{"compound": "hexagonal Fe6AsP2", "space_group": "P-6", "method": "PBEsol", "remark": "another spin order may be lower", "total magnetic moment per formula unit [μB]": 9.17}
{"compound": "hexagonal NdZnAl", "space_group": "P-62m", "method": "r2SCAN", "remark": "another spin order may be lower", "total magnetic moment per formula unit [μB]": 3.75}
{"compound": "orthorhombic BaZr4Si2", "space_group": "Pbcm", "method": "r2SCAN", "remark": "the magnetic order is undecided", "total magnetic moment per formula unit [μB]": 0.52}
{"compound": "Ge3Se2", "space_group": "P-3m1", "method": "HSE06", "total magnetic moment per formula unit [μB]": 0.00}
{"compound": "cubic Ca8Pd", "space_group": "Fm-3m", "method": "r2SCAN", "total magnetic moment per formula unit [μB]": 0.00}
{"compound": "TlNO3", "space_group": "P31", "method": "r2SCAN", "total magnetic moment per formula unit [μB]": 0.00}
{"compound": "orthorhombic Eu2Pt5Pd2In16", "space_group": "Cmmm", "method": "PBE+U", "remark": "another spin order may be lower", "total magnetic moment per formula unit [μB]": 14.40}
{"compound": "monoclinic bismuth oxide", "method": "r2SCAN+rVV10", "total magnetic moment per formula unit [μB]": 0.00}
{"compound": "monoclinic TlZrF5", "space_group": "P21/c", "method": "r2SCAN", "total magnetic moment per formula unit [μB]": 0.00}
{"compound": "NbMo2CrN2", "space_group": "P4mm", "method": "LDA", "remark": "another spin order may be lower", "total magnetic moment per formula unit [μB]": 1.60}
{"compound": "triclinic SrMn2Si2O8", "space_group": "P1", "method": "PBE+U", "remark": "another spin order may be lower", "total magnetic moment per formula unit [μB]": 8.00}
{"compound": "orthorhombic Ni3ZnGaAl", "space_group": "Amm2", "method": "r2SCAN", "total magnetic moment per formula unit [μB]": 0.00}
{"compound": "Cs2ZrCl6", "space_group": "Fm-3m", "method": "PBE", "total magnetic moment per formula unit [μB]": 0.00}
{"compound": "orthorhombic NaAlThO4", "space_group": "Pnma", "method": "HSE06", "total magnetic moment per formula unit [μB]": 0.00}
{"compound": "GdPt2In", "space_group": "P63/mmc", "method": "r2SCAN", "remark": "the magnetic order is undecided", "total magnetic moment per formula unit [μB]": 7.21}
{"compound": "monoclinic Co3PtNi2", "space_group": "P2/m", "method": "optB88-vdW+SOC", "remark": "another spin order may be lower", "total magnetic moment per formula unit [μB]": 6.62}
{"compound": "rhombohedral Mn2Rh4Se3S5", "space_group": "R3m", "method": "r2SCAN", "total magnetic moment per formula unit [μB]": 0.00}
{"compound": "monoclinic Cs2FeO(PO4)", "space_group": "P21/m", "method": "r2SCAN+U", "total magnetic moment per formula unit [μB]": 0.00}
{"compound": "orthorhombic NiMnCl4", "space_group": "P21212", "method": "r2SCAN+U+rVV10", "total magnetic moment per formula unit [μB]": 0.00}
{"compound": "tetragonal NiPt2Co", "space_group": "P4/mmm", "method": "HSE06", "total magnetic moment per formula unit [μB]": 4.32}
{"compound": "TiAl3-type VPt3", "method": "WC", "total magnetic moment per formula unit [μB]": 0.47}
{"compound": "LaMn2Sb2", "space_group": "P-3m1", "method": "PBEsol", "total magnetic moment per formula unit [μB]": 0.00}
{"compound": "orthorhombic CoPtGeSi", "space_group": "Pmm2", "method": "WC", "total magnetic moment per formula unit [μB]": 0.24}
{"compound": "rhombohedral Pd3Pt2Fe3", "space_group": "R-3m", "method": "LDA", "remark": "not the ground state", "total magnetic moment per formula unit [μB]": 10.52}
{"compound": "Sc2O2Se", "space_group": "P63/mmc", "method": "r2SCAN+rVV10", "total magnetic moment per formula unit [μB]": 0.00}
{"compound": "tetragonal Sc2ZrAg", "space_group": "P4/mmm", "method": "r2SCAN", "total magnetic moment per formula unit [μB]": 0.00}
{"compound": "orthorhombic silica", "space_group": "Aea2", "method": "PBE", "total magnetic moment per formula unit [μB]": 0.00}
{"compound": "hexagonal Ti3Co3Ge2Si", "space_group": "P-6", "method": "LDA", "total magnetic moment per formula unit [μB]": 0.00}
{"compound": "monoclinic SnBi6Sb2Se", "space_group": "C2", "method": "r2SCAN+rVV10", "total magnetic moment per formula unit [μB]": 0.00}
{"compound": "triclinic Be2PO2F5", "space_group": "P1", "method": "PBE", "total magnetic moment per formula unit [μB]": 0.00}
{"compound": "MnP-type nickel monosilicide", "method": "LDA", "total magnetic moment per formula unit [μB]": 0.00}
{"compound": "tetragonal NiSi3P4", "space_group": "I-42m", "method": "r2SCAN", "total magnetic moment per formula unit [μB]": 0.00}